Simulation summary

PBEsol run on SrYGa in #129, neutral H interstitial defect, 24-atom host supercell finished: DOS within ~0.4 eV of EF = 0.669 states/eV per atom
r2SCAN+rVV10 run on PdTe5 in #10 finished: density of states at the Fermi level = 0.38 per eV per atom
r2SCAN run on Ti3TaN2 in #63 finished: Vzz(Ta) = 26.0 ×10²¹ V/m², electric field gradient asymmetry η at the tantalum nucleus = 0.68, abs(CQ) for Ta = 1992 MHz, position of the highest-frequency peak in the tantalum NQR spectrum = 406 MHz
r2SCAN+rVV10 run on BaSrMgSbAs in #36 finished: E_hull = 50 meV atom⁻¹, cohesive energy = 3.55 eV per atom, theoretical density = 4.47 g/cc, formation energy per atom including spin-orbit coupling = -1.186 eV per atom
r2SCAN run on Gd2US5 in Pnma finished: m*_DOS (electrons) = 0.65 m0, CB effective density of states at room temperature = 1.3e+19 cm^-3, energy distance to the next-lowest conduction band with the same spin orientation = 0.09 eV, opposite-spin CB edge relative to the overall CB minimum = 0.38 eV, hole effective mass = 2.7 m0, hole DOS mass mdh = 2.2 m0
r2SCAN run on Zr2GaSb3 in #115 finished: elastic constant C11 = 176 GPa, elastic constant C12 = 59.0 GPa, elastic constant C13 = 53.8 GPa, elastic constant C33 = 192 GPa, elastic constant C44 = 59.7 GPa, elastic constant C66 = 98.6 GPa
r2SCAN run on Hf3Zr2Sn2 in #12 finished: ε2 at 3 eV excluding the intraband (Drude) term = 16, ε2 at 5 eV excluding the intraband (Drude) term = 11
r2SCAN run on Sc4Co3Al16 in #123 finished: partial DOS of Sc 3d states at EF per eV and Sc atom = 0.38, partial DOS of Co 3d states at EF per eV and Co atom = 0.42, partial DOS of Al 3p states at EF per eV and Al atom = 0.14
r2SCAN run on HfNi5P in #123 finished: ε2 at 0.5 eV excluding the intraband (Drude) term = 29, ε2 at 0.75 eV excluding the intraband (Drude) term = 31, ε2 at 1 eV excluding the intraband (Drude) term = 37, ε2 at 1.25 eV excluding the intraband (Drude) term = 35, ε2 at 1.5 eV excluding the intraband (Drude) term = 31, ε2 at 2 eV excluding the intraband (Drude) term = 26
PBEsol run on YInRu2O7 in #74 (remark: not the ground state; doubtful) finished: mean atomic volume = 11.4 Å^3/atom
r2SCAN run on Cs2LiFe(CN)6 in #225 finished: nearest-neighbour bond length d(C–N) = 1.16 Å, nearest-neighbour bond length d(Fe–C) = 1.91 Å, nearest-neighbour bond length d(Li–N) = 2.19 Å, nearest-neighbour bond length d(Cs–N) = 3.75 Å
r2SCAN with HSE06 band edges run on BiTeO4 in #5, N on the O site, Wyckoff 4c, x = 0.1, y = 0.3, z = 0.36, in the chemical potential limit that most favors the defect finished: formation energy in the +1 charge state with the Fermi level at the valence band maximum = 3.19 eV, formation energy in the 0 charge state with the Fermi level at the valence band maximum = 4.24 eV, formation energy in the -1 charge state with the Fermi level at the valence band maximum = 5.55 eV
r2SCAN with spin–orbit coupling run on NiP2O7 in #148 finished: magnitude of the valence-band spin splitting = 0.00 meV, VB spin-splitting coefficient α = 0.00 eV Å, spin-orbit-induced spin splitting in the conduction band = 0.00 meV, conduction-band spin-splitting coefficient α = 0.00 eV Å
r2SCAN run on Pt6AgAuB2 in #191 finished: heat of formation = -0.21 eV per atom
r2SCAN run on Zr6PdZn in #139 finished: Vzz(Pd) = -1.80 ×10²¹ V/m², electric field gradient asymmetry η at the palladium nucleus = 0.00, abs(CQ) for Pd = 28.7 MHz, position of the highest-frequency peak in the palladium NQR spectrum = 8.62 MHz, Vzz(Zn) = -4.19 ×10²¹ V/m², electric field gradient asymmetry η at the zinc nucleus = 0.00
r2SCAN run on Hf2Ti3Ge4 in #14 finished: computed bandgap = 0.00 eV
PET-OMat-S (machine-learned potential) run on AgGaSn in #69 (remark: without LO-TO splitting) finished: highest phonon wavenumber at q = 0 (without LO–TO splitting) = 169 cm⁻¹
r2SCAN run on CaSeO3 in #4 finished: conduction-band effective mass along a = 1.8 m0, me*[010] = 4.7 m0, conduction-band effective mass normal to the (001) plane = 29 m0
r2SCAN+U shifted to the HSE06 gap run on LiSr3MoO6 in #15 finished: static index of refraction (electronic only) = 2.08, optical permittivity ε_opt = 4.34, refractive index at a wavelength of 589 nm = 1.94, birefringence in the long-wavelength limit = 0.066, birefringence at a wavelength of 589 nm = 0.314, lowest photon energy with direct absorption coefficient α_dir ≥ 1 μm⁻¹ = 1.78 eV
r2SCAN run on CdSO4 in #63 finished: Fröhlich polaron binding energy Ep (hole) = 255 meV, large-polaron binding energy for electrons = 132 meV
r2SCAN run on SrCaBr2 in #166, -3% axial strain in the [1-100] direction finished: DOS within ~0.2 eV of EF = 0.560 states/eV per atom, ⟨vF⟩ = 3.170 10⁵ m/s, E_strain = 1.745 meV atom⁻¹, uniaxial stress (tension positive) = -0.504 GPa
r2SCAN run on BaRh2In in P63/mmc finished: Vzz(In) = 26.7 ×10²¹ V/m², electric field gradient asymmetry η at the indium nucleus = 0.00, abs(CQ) for In = 499 MHz, position of the highest-frequency peak in the indium NQR spectrum = 83.1 MHz
r2SCAN run on Sc2PdGa in #225 finished: bare intraband plasma frequency ħω_p = 5.47 eV, lowest plasmon energy = 13.28 eV, solar energy absorption of an opaque layer = 48 %, visible transmittance T_vis at a film thickness of 10 nm = 44 %, average interband dielectric loss factor ε″ over the 800–2500 nm band = 8.3
r2SCAN run on NaSr2IO6 in P21/c, at 600 K finished: cutoff frequency for 50% of the phonon heat transport in 100 nm grains = 52 cm⁻¹, cutoff frequency for 90% of the phonon heat transport in 100 nm grains = 239 cm⁻¹